DFT results

| compound | space group | theory | total spin magnetization with SOC [μB per formula unit] |
|---|---|---|---|
| Sr$_4$Ga$_3$Sn | Pmm2, no. 25 | r²SCAN | 0.52 |
| Y$_{12}$Ni$_5$Bi | Immm, no. 71 | r²SCAN | 0.58 |
| Fe$_3$Pa(BO$_3$)$_4$ | P1, no. 1 | r²SCAN+U | 3.01 |
| La$_3$AgSn | C2/m, no. 12 | r²SCAN | 0.72 |
| Rb$_2$Al(IO$_3$)$_6$ | R-3, no. 148 | r²SCAN | 0.73 |
| Y5PdTe4 | I4/m | r²SCAN+rVV10 | 0.62 |
| Ca$_2$Sc$_3$Sn$_4$ | P2$_1$/c, no. 14 | r²SCAN | 0.93 |
| Ag6TaF12 | R-3 | r²SCAN | 0.96 |
| Sc3AuGa3 | Imm2 | r²SCAN | 0.61 |
| Sc6RuSb2 | P-62m | r²SCAN | 0.57 |
| SrIr2Zn | R-3m | r²SCAN | 0.27 |
| Fe$_2$Sb$_3$Se | Pm, no. 6 | r²SCAN | 0.10 |
| Ce2HfGeN5 | Cmc21 | r²SCAN | 0.77 |
| La$_5$PtZn$_4$ | P4/mmm, no. 123 | r²SCAN | 0.25 |
| Ti$_6$PtSn | Pm-3, no. 200 | r²SCAN | 0.48 |
| Tl$_2$SrFe$_3$F$_{12}$ | C2/m, no. 12 | r²SCAN+U | 4.00 |
| Ta$_5$VRu$_4$ | P4/mmm, no. 123 | r²SCAN | 0.80 |
| TlCu$_6$O$_8$Cl | Fm-3m, no. 225 | r²SCAN | 1.97 |
| Sc4AuSnC2 | P-6m2 | r²SCAN | 0.64 |
| FeSbTe | P2/m, no. 10 | r²SCAN | 0.19 |
| NaPt3O6 | Cmmm | r²SCAN | 0.70 |